First-principles data

## Mg₂InSn₃ (P4/mmm, #123)
r2SCAN results
hull distance: 121 meV per atom
cohesive energy per atom: 2.61 eV atom⁻¹
electronic density of states at the Fermi level N(EF): 0.43 per eV per atom
bare electronic specific heat coefficient γ: 6.12 mJ/(mol K²)
mass density: 5.78 g cm⁻³
heat of formation with spin-orbit effects included: -0.007 eV atom⁻¹

## Ti2FeIr (Fm-3m), (110) surface, 6.4 Å film
PBEsol+DMFT results
coefficient of the T-linear term in the electronic heat capacity: 13.184 mJ/(mol K²)

## amorphous Co68Si20B12
r2SCAN results
remark: a learned potential made the glass; some cells are partly ordered
phonon entropy at room temperature: 2.95 k_B per atom
zero-point energy per atom: 49.1 meV per atom

## doubly substituted Ni₃In₇ (Ni → Pt at 1 of 6 Ni sites, In → Bi at 3 of 14 In sites)
r2SCAN results
remark: it fails the test of stability
(V_compound − V_elements)/V_elements: -11.33 %
enthalpy of formation from the elements: -0.1394 eV/atom
energy relative to competing phases: 0.0958 eV/atom

## ZrNbCo (Ima2, #46)
r2SCAN results
hull distance: 122 meV per atom
cohesive energy per atom: 5.71 eV atom⁻¹
electronic density of states at the Fermi level N(EF): 1.00 per eV per atom
bare electronic specific heat coefficient γ: 7.05 mJ/(mol K²)
mass density: 8.08 g cm⁻³

## RhIr₃Ga₄ (P4/mmm, #123)
r2SCAN results
hull distance: 5 meV per atom
cohesive energy per atom: 5.28 eV atom⁻¹
electronic density of states at the Fermi level N(EF): 0.34 per eV per atom
bare electronic specific heat coefficient γ: 6.40 mJ/(mol K²)
mass density: 14.44 g cm⁻³
heat of formation with spin-orbit effects included: -0.488 eV atom⁻¹

## CaLa₂Ga₆ (P6/mmm, #191)
r2SCAN results
hull distance: 11 meV per atom
cohesive energy per atom: 3.73 eV atom⁻¹
electronic density of states at the Fermi level N(EF): 0.46 per eV per atom
bare electronic specific heat coefficient γ: 9.72 mJ/(mol K²)
mass density: 5.75 g cm⁻³

## RbDy2Cl7 (Pnma)
r²SCAN+rVV10 results
phonon entropy Sph(50 K): 62 J/(mol K)
phonon entropy Sph(100 K): 152 J/(mol K)
phonon entropy Sph(200 K): 289 J/(mol K)
phonon entropy Sph(298 K): 381 J/(mol K)
phonon entropy Sph(600 K): 550 J/(mol K)
phonon entropy Sph(1000 K): 677 J/(mol K)

## FeGa2Al6 (P-62m), (10-10) surface, 12.1 Å film
PBEsol+DMFT results
coefficient of the T-linear term in the electronic heat capacity: 19.602 mJ/(mol K²)

## Sc₃CoIn₂ (P4/mmm, #123)
PBEsol+DMFT results
coefficient of the T-linear term in the electronic heat capacity: 16.020 mJ/(mol K²)

## EuPd₂Sb₂ (P4/nmm, #129)
r2SCAN results
hull distance: 0.0 meV per atom
cohesive energy per atom: 3.94 eV atom⁻¹
electronic density of states at the Fermi level N(EF): 0.54 per eV per atom
bare electronic specific heat coefficient γ: 6.40 mJ/(mol K²)
mass density: 8.81 g cm⁻³
heat of formation with spin-orbit effects included: -0.837 eV atom⁻¹

## Fe₀.₅₉Ni₀.₁₇B₀.₂₄ glass
r2SCAN results
remark: a learned potential made the glass
phonon entropy at room temperature: 2.90 k_B per atom
zero-point energy per atom: 51.2 meV per atom

## Mg2RhAu6 (C2/m)
r2SCAN results
hull distance: 41 meV per atom
cohesive energy per atom: 3.59 eV atom⁻¹
electronic density of states at the Fermi level N(EF): 0.35 per eV per atom
bare electronic specific heat coefficient γ: 7.29 mJ/(mol K²)
mass density: 14.57 g cm⁻³
heat of formation with spin-orbit effects included: -0.332 eV atom⁻¹

## Fe₂Rh₆Pd (C2/m, #12)
r2SCAN results
hull distance: 67 meV per atom
cohesive energy per atom: 5.17 eV atom⁻¹
electronic density of states at the Fermi level N(EF): 1.05 per eV per atom
bare electronic specific heat coefficient γ: 22.23 mJ/(mol K²)
mass density: 11.32 g cm⁻³

## La₂CuSb₄ (P4̄m2, #115)
r²SCAN+rVV10 results
hull distance: 6 meV per atom
cohesive energy per atom: 4.32 eV atom⁻¹
electronic density of states at the Fermi level N(EF): 0.35 per eV per atom
bare electronic specific heat coefficient γ: 5.74 mJ/(mol K²)
mass density: 7.12 g cm⁻³
heat of formation with spin-orbit effects included: -0.930 eV atom⁻¹

## D022 niobium trialuminide (NbAl3), +1.5% shear strain between [100] and [001]
PBEsol+DMFT results
coefficient of the T-linear term in the electronic heat capacity: 1.544 mJ/(mol K²)

## Ta₂Ge (I4/mcm, #140)
r2SCAN results
lowest q = 0 optical phonon frequency ν_opt (minus sign if imaginary): 68.19 cm^-1
average linear thermal expansion coefficient at room temperature: 6.632 ×10⁻⁶ K⁻¹
Grüneisen parameter at room temperature: 1.798
constant-pressure heat capacity at room temperature: 72.57 J/(mol K)
standard entropy at 298.15 K: 103.89 J/(mol K)

## Sr₂Pd₄Ga₃Sb (P4̄m2, #115)
r2SCAN results
hull distance: 99 meV per atom
cohesive energy per atom: 3.87 eV atom⁻¹
electronic density of states at the Fermi level N(EF): 0.37 per eV per atom
bare electronic specific heat coefficient γ: 8.7 mJ/(mol K²)
mass density: 7.45 g cm⁻³
heat of formation with spin-orbit effects included: -0.759 eV atom⁻¹

## Zr₄CoPd (P4/mmm, #123), on the lattice of Ti4CoPd
PBEsol+DMFT results
coefficient of the T-linear term in the electronic heat capacity: 14.388 mJ/(mol K²)

## Sr₂CaNi₉ (R3̄m, #166)
r2SCAN results
hull distance: 62 meV per atom
cohesive energy per atom: 3.96 eV atom⁻¹
electronic density of states at the Fermi level N(EF): 0.70 per eV per atom
bare electronic specific heat coefficient γ: 19.8 mJ/(mol K²)
mass density: 6.86 g cm⁻³

## BaAg₇Zn₅ (Imm2, #44)
r2SCAN results
hull distance: 39 meV per atom
cohesive energy per atom: 2.37 eV atom⁻¹
electronic density of states at the Fermi level N(EF): 0.34 per eV per atom
bare electronic specific heat coefficient γ: 10.4 mJ/(mol K²)
mass density: 8.57 g cm⁻³

## Ca₂NiCu₃Sb₄ (P4̄m2, #115)
r2SCAN results
hull distance: 105 meV per atom
cohesive energy per atom: 3.50 eV atom⁻¹
electronic density of states at the Fermi level N(EF): 0.39 per eV per atom
bare electronic specific heat coefficient γ: 9.1 mJ/(mol K²)
mass density: 6.43 g cm⁻³
heat of formation with spin-orbit effects included: -0.425 eV atom⁻¹

## TiBe₂C₂ (P3̄m1, #164), at: M
r²SCAN, harmonic results
r2SCAN ratio of the top to the bottom of the first phonon gap (1 if gapless): 1
E_ZPE (r2SCAN): 101.2 meV per atom
DFT (r2SCAN) vibrational entropy at T = 298 K: 45.0 J/(mol K)
frequency of the lowest phonon branch at M calculated with the r²SCAN functional (negative values denote imaginary frequencies): 224 cm^-1

## CuInS2 (R3m)
PBEsol results
lowest q = 0 optical phonon frequency ν_opt (minus sign if imaginary): 41.68 cm^-1
average linear thermal expansion coefficient at room temperature: 8.137 ×10⁻⁶ K⁻¹
linear thermal expansion coefficient perpendicular to the c axis at room temperature: 7.574 ×10⁻⁶ K⁻¹
linear thermal expansion coefficient parallel to the c axis at room temperature: 9.264 ×10⁻⁶ K⁻¹
Grüneisen parameter at room temperature: 0.937
constant-pressure heat capacity at room temperature: 92.48 J/(mol K)

## MgZrAg₂ (Fm3̄m, #225)
r2SCAN results
hull distance: 37 meV per atom
cohesive energy per atom: 3.42 eV atom⁻¹
electronic density of states at the Fermi level N(EF): 0.41 per eV per atom
bare electronic specific heat coefficient γ: 3.88 mJ/(mol K²)
mass density: 7.26 g cm⁻³

## Ca₂Pd₄Sb₃ (Cmce, #64)
r2SCAN results
hull distance: 67 meV per atom
cohesive energy per atom: 3.90 eV atom⁻¹
electronic density of states at the Fermi level N(EF): 0.32 per eV per atom
bare electronic specific heat coefficient γ: 6.84 mJ/(mol K²)
mass density: 7.67 g cm⁻³
heat of formation with spin-orbit effects included: -0.761 eV atom⁻¹

## AlAsTe (Pca2₁, #29)
r2SCAN results
heat capacity Cv at 50 K: 21.6 J/(mol K)
heat capacity Cv at 100 K: 45.9 J/(mol K)
heat capacity Cv at 200 K: 64.5 J/(mol K)
heat capacity Cv at 298 K: 69.9 J/(mol K)
heat capacity Cv at 600 K: 73.5 J/(mol K)
heat capacity Cv at 1000 K: 74.4 J/(mol K)

## HfVS₂Se₂ (P3̄m1, #164)
PBEsol+DMFT results
coefficient of the T-linear term in the electronic heat capacity: 23.538 mJ/(mol K²)

## Ni₃AuSn₆ (R3̄m, #166)
r2SCAN results
hull distance: 5 meV per atom
cohesive energy per atom: 3.86 eV atom⁻¹
electronic density of states at the Fermi level N(EF): 0.38 per eV per atom
bare electronic specific heat coefficient γ: 8.9 mJ/(mol K²)
mass density: 9.07 g cm⁻³
heat of formation with spin-orbit effects included: -0.163 eV atom⁻¹

## Ba₃Nb₂O₇ (Cmmm, #65)
r²SCAN+rVV10 results
hull distance: 80 meV per atom
cohesive energy per atom: 6.41 eV atom⁻¹
electronic density of states at the Fermi level N(EF): 0.24 per eV per atom
bare electronic specific heat coefficient γ: 6.7 mJ/(mol K²)
mass density: 6.52 g cm⁻³

## ZrNbSe₄ (P2/m, #10), -3% uniaxial strain along [001]
PBEsol+DMFT results
coefficient of the T-linear term in the electronic heat capacity: 7.254 mJ/(mol K²)

## Ag₂CuSbSe₄ (I4̄2m, #121)
r²SCAN+rVV10 results
phonon entropy Sph(50 K): 78.4 J/(mol K)
phonon entropy Sph(100 K): 163.2 J/(mol K)
phonon entropy Sph(200 K): 281.6 J/(mol K)
phonon entropy Sph(298 K): 356.8 J/(mol K)
phonon entropy Sph(600 K): 493.6 J/(mol K)
phonon entropy Sph(1000 K): 595.2 J/(mol K)